Calculated properties

DFT (r2SCAN) gives NaCaAlSi2O7 [P21] a total spin moment of 0.00 μB per formula unit.
DFT (r2SCAN) predicts that orthorhombic GeKNO [Pca21] has a total spin moment of 0.00 μB per formula unit.
HSE06+D3 gives orthorhombic HfSSe2Sn [Pmn21] a total spin moment of 0.00 μB per formula unit.
DFT (r2SCAN) predicts that trigonal LiMg2N2 [P-3m1] has a total spin moment of 1.0 μB per formula unit.